Q: What does r²SCAN+rVV10 shifted to the HSE06 gap give for cubic UKS3 in Pm-3m, #221?
A: The refractive index at long wavelengths is 2.80, the electronic permittivity is 7.85, the refractive index at 589 nm is 2.82, the onset of direct absorption at 1 per μm is 1.60 eV, the calculated onset above band gap is 0.00 eV and the onset of direct absorption at 10 per μm is 1.72 eV.

Task: estimate the r²SCAN+rVV10 result for amorphous Zr56Ti44 oxide (remark: a learned potential made the glass; this method failed its lab check; its conductivities tend to be low).
Answer: Allen-Feldman thermal conductivity (100 K) 0.493 W/(m K), Allen-Feldman thermal conductivity (150 K) 0.721 W/(m K), Allen-Feldman thermal conductivity (200 K) 0.887 W/(m K), Allen-Feldman thermal conductivity (250 K) 1.01 W/(m K), Allen-Feldman thermal conductivity (400 K) 1.19 W/(m K) and Allen-Feldman thermal conductivity (500 K) 1.25 W/(m K)